Calculated properties

* CsPb2F5 in I4/mmm: hybrid DFT (HSE06) calculated smallest valence-to-conduction band gap at the same k-point 4.817 eV
* orthorhombic perovskite calcium iridate: DFT (r2SCAN) average on-site force constant of Ca 136 N/m, average on-site force constant of Ir 505 N/m, average on-site force constant of O 192 N/m